{"formula": "NaTlTe2", "sg": "I4/m", "xc": "r2SCAN+rVV10", "mass per unit volume [g cm⁻³]": 6.46, "E_coh per atom [eV/atom]": 2.65, "DOS at the Fermi level [per eV per atom]": 0.197}
{"formula": "YbPdAs", "sg": "P63/mmc", "xc": "r²SCAN", "mass per unit volume [g cm⁻³]": 9.65, "E_coh per atom [eV/atom]": 4.15, "DOS at the Fermi level [per eV per atom]": 1.482}
{"formula": "rhombohedral antimony", "sg": "R-3m", "xc": "optB86b-vdW", "mass per unit volume [g cm⁻³]": 6.52, "energy relative to competing phases [meV per atom]": 0, "DOS at the Fermi level [per eV per atom]": 0.06, "experiment": "density 6.69 g/cm³ (hexagonal, 293 K)"}
{"formula": "Cu3PtTe2I3", "sg": "P-3m1", "xc": "r2SCAN+rVV10", "mass per unit volume [g cm⁻³]": 6.99, "energy relative to competing phases [meV per atom]": 13, "E_coh per atom [eV/atom]": 3.36}
{"formula": "La2Ti4O11", "sg": "C2/m", "xc": "r²SCAN", "mass per unit volume [g cm⁻³]": 5.10, "energy relative to competing phases [meV per atom]": 41, "E_coh per atom [eV/atom]": 6.90}
{"formula": "bismuth tetroxide (BiO2)", "sg": "P2/c", "xc": "r2SCAN+D4", "mass per unit volume [g cm⁻³]": 9.28, "energy relative to competing phases [meV per atom]": 33}
{"formula": "rock-salt ThN", "sg": "Fm-3m", "xc": "PBE", "mass per unit volume [g cm⁻³]": 11.80, "energy relative to competing phases [meV per atom]": -156, "E_coh per atom [eV/atom]": 7.33, "DOS at the Fermi level [per eV per atom]": 0.54, "experiment": "density 11.9 g/cm³, cohesive energy 1426 kJ/mol (heats of formation)"}
{"formula": "EuGa2O(BO3)2", "sg": "C2", "xc": "r²SCAN", "mass per unit volume [g cm⁻³]": 4.15, "energy relative to competing phases [meV per atom]": 58, "E_coh per atom [eV/atom]": 5.85, "DOS at the Fermi level [per eV per atom]": 0.10}